Calculated properties

Within r2SCAN meta-GGA, YVCo$_3$ (space group Pmmn) is found to have a volume of the unit cell (50 atoms) of 770.0 Å³ and a volume per atom of 15.40 Å³. RhAgCu4 (space group F-43m) was studied in HSE06 hybrid DFT, where its volume of the unit cell equals 315.5 Å³ and its number of atoms in the cell equals 24. Within SevenNet-0 (machine-learned potential), CsNaTa2O6 (space group Amm2) is found to have a volume of the unit cell of 272.7 Å³ and a number of formula units Z of 2. Within r2SCAN meta-GGA, AgRe$_2$O$_6$ (space group P4/mmm) is found to have a volume of the unit cell of 110.3 Å³, a number of formula units Z of 1 and a volume per atom of 12.26 Å³. Within DFT (PBEsol), Zr$_4$Ta$_4$Al$_3$Ga (space group Amm2) is found to have a volume of the unit cell of 452.8 Å³, a number of formula units Z of 2 and a volume per atom of 18.87 Å³. Al$_2$O$_3$ (alumina) (space group R3m) was studied in DFT (PBE), where its volume of the unit cell (hexagonal axes, 15 atoms) equals 139.8 Å³. Within r2SCAN+U, Mn$_2$SnF$_8$ (space group C2/m) is found to have a volume of the unit cell of 278.5 Å³ and a number of formula units Z of 2. MgSc$_4$PdCu$_2$ (space group R$\bar{3}$m) was studied in PET-OMAD-S (machine-learned potential), where its volume of the unit cell (hexagonal axes, Z = 3) equals 433.0 Å³. Ba2ZrTiN4 (space group P4mm) was studied in PET-MAD-S 1.6 (machine-learned potential), where its volume of the unit cell equals 137.1 Å³ and its number of formula units Z equals 1. Within r2SCAN+D3(BJ), TaRe$_3$S$_4$Se$_4$ (space group P3m1) (remark: doubtful) is found to have a volume of the unit cell (Z = 1) of 235.4 Å³. Within optPBE-vdW, MnPd$_2$Pb (space group Fm$\bar{3}$m) is found to have a volume of the unit cell (16 atoms) of 285.6 Å³ and a volume per atom of 17.85 Å³. Within r2SCAN meta-GGA, pyrite-type rhodium ditelluride is found to have a volume of the unit cell (Z = 4) of 274.6 Å³. Within PET-OMat-S (machine-learned potential), PtMn$_3$ (space group Pm$\bar{3}$m) (remark: not the ground state) is found to have a volume of the unit cell (Z = 1) of 52.33 Å³. Mn$_2$Bi (space group Cmcm) was studied in r2SCAN meta-GGA, where its volume of the unit cell (12 atoms) equals 268.4 Å³ and its volume per atom equals 22.37 Å³. Within DFT-LDA, Mg$_2$GeSn (space group I4/mmm) is found to have a volume of the unit cell of 164.4 Å³ and a number of atoms in the cell of 8. Within r2SCAN meta-GGA, Ca$_2$FeZnN (space group P4/mmm) is found to have a volume of the unit cell of 92.45 Å³, a number of atoms in the cell of 5 and a volume per atom of 18.49 Å³.